First-principles data

- ZrS [P4/nmm], at 600 K: r²SCAN median speed (heat carriers along the best direction) 2.4 km/s, median lifetime (heat carriers along the best direction) 1.3 ps
- Cs4Mn3InCl12 [Im-3m]: HSE06 sizes of the largest moments within atomic spheres (Mn) 4.42 μB, sizes of the largest moments within atomic spheres (In) 0.29 μB
- FeCoPd3 [P21/m]: r²SCAN resistivity times mean free path along worst axis 13.7 ×10⁻¹⁶ Ω m², spin polarisation of current 73 %
- Hf3Ta3Si4 [Amm2]: r²SCAN formation energy -0.79 eV/atom
- InTeS2 [R-3m]: r2SCAN+rVV10 reflectance (450 nm) 24 %, reflectance (550 nm) 28 %, reflectance (633 nm) 45 %, reflectance (650 nm) 48 %
- (10-11)-oriented Th7Ir3 surface [P63mc], Ir-terminated, with 2 Th (out of 3 Th) and 2 Th beneath and, on the other side, terminated by Th (out of 3 Th), with Th beneath: r²SCAN mean surface energy 1.31 J/m², mean tensile surface stress averaged over directions 1.2 N/m
- MnCrVSe4 [Cm]: r²SCAN elastic constant (C44) 32.0 GPa, elastic constant (C55) 34.3 GPa, elastic constant (C66) 35.2 GPa, elastic constant (C15) -2.6 GPa, elastic constant (C25) 2.9 GPa, elastic constant (C35) 5.8 GPa
- AgInAsO5 [I4/mmm]: r2SCAN+rVV10 (remark: the magnetic order is undecided) net magnetic moment 0.12 μB/atom
- PtPb3Bi [P42/mnm]: r2SCAN+rVV10 reflectance (450 nm) 62 %, reflectance (550 nm) 67 %, reflectance (633 nm) 66 %, reflectance (650 nm) 67 %
- Rh2CuZn [P4/mmm]: r²SCAN mean spins with what they induce (Rh) 0.48 μB
- BaAu2SnSeS3 [P1], free holes: r2SCAN with spin–orbit coupling (remark: The undoped crystal's own electrons and holes change the coefficient by 10 μV/K or more up to 10¹⁸ per cm³ at 900 K, and the second set's often at heavier doping and lower temperature too. Those values hang on the gap, and on giving electrons and holes the same relaxation time. r2SCAN usually makes a gap too narrow. HSE06 gives these bands a gap of 1.42 eV) Seebeck coefficient at 300 K (doping 1e+18 per cm³) 450 μV/K, Seebeck coefficient at 300 K (doping 1e+19 per cm³) 255 μV/K, Seebeck coefficient at 300 K (doping 1e+20 per cm³) 90 μV/K, Seebeck coefficient at 300 K (doping 1e+21 per cm³) 19 μV/K
- amorphous O-La (40 at.% La, balance O), O_i defect, mean over sites: HSE06 (remark: this method failed its lab check; a learned potential made the glass) effective correlation energy U (charge 0) 1.12 eV, effective correlation energy U (charge -1) -0.90 eV
- GaAl2Te3 [C2/m]: LDA mean electron effective mass 0.23 m_e
- Tl5NbS4Cl2 [Amm2]: r2SCAN+rVV10 distance to the next valence band 0.43 eV
- Sc4SnC2Te [P-6m2]: r²SCAN absorption of a small sphere in water (400 to 700 nm) 19 μm²/μm³, absorption of a small sphere in water (700 to 1350 nm) 5.4 μm²/μm³
- MgNiCo3O8 [R-3m]: r2SCAN+U mean Bader basin volume (Mg) 4.4 Å³, mean Bader basin volume (Ni) 9.1 Å³, mean Bader basin volume (Co) 6.8 Å³, mean Bader basin volume (O) 12.7 Å³
- PuNiC2 [Amm2]: r²SCAN mean Bader basin volume (Pu) 18.8 Å³, mean Bader basin volume (Ni) 11.8 Å³, mean Bader basin volume (C) 10.1 Å³
- Co3AlCu3 [Imm2]: EAM (force field) lowest optical phonon at the zone centre (negative if imaginary) 59.34 cm⁻¹
- SiPN3 [P21]: r2SCAN+rVV10 formation energy -0.87 eV/atom
- HgVO3 [P-1], free holes: HSE06 with spin–orbit coupling highest power factor over relaxation time (300 K) 12 ×10¹⁰ W/(m K² s), highest power factor over relaxation time (600 K) 21 ×10¹⁰ W/(m K² s), highest power factor over relaxation time (900 K) 28 ×10¹⁰ W/(m K² s)
- Bi3SiO7 [P63]: r²SCAN magnetisation 0.076 T, spin polarisation at Fermi level -71 %
- BaV8O16 [P-1]: r2SCAN+U net magnetic moment 0.40 μB/atom
- double perovskite La2FeCrO6 [P21/c]: r2SCAN+U bulk modulus 180 GPa
- CaMgGa [P-62m]: r²SCAN elastic constant (C11) 69.6 GPa, elastic constant (C12) 18.4 GPa, elastic constant (C13) 42.5 GPa, elastic constant (C33) 37.7 GPa, elastic constant (C44) 46.2 GPa